ordered Sc₀.₅Al₀.₅N in Pna2₁, orthorhombic
functional: r²SCAN
maximum electromechanical coupling coefficient k_t²: 29.3 %
d33,max: 47.5 pC/N
piezoelectric coefficient e33 along the direction of its maximum: 3.03 C/m2
highest e31,f of a substrate-clamped film: 3.58 C/m2
maximum piezoelectric voltage constant g33: 154.0 mV m/N
maximum energy harvesting figure of merit e31,f²/ε: 66.2 GPa